crystal  space group  case  theory  remark  result
YTaN2O  Pmc2_1  -  PBEsol  -  Debye temperature (elastic) 515.2 K
Tl2HgSiSe4  I-42m  electrons  r2SCAN with spin–orbit coupling  The undoped crystal's own electrons and holes change the coefficient by 10 μV/K or more up to 10¹⁸ per cm³ at 900 K, and the second set's often at heavier doping and lower temperature too. Those values hang on the gap, and on giving electrons and holes the same relaxation time. r2SCAN usually makes a gap too narrow. HSE06 gives these bands a gap of 1.10 eV  peak τ-scaled power factor σS²/τ at 300 K under the constraint abs(S) ≥ 100 μV K⁻¹ 4.5 ×10¹⁰ W/(m K² s)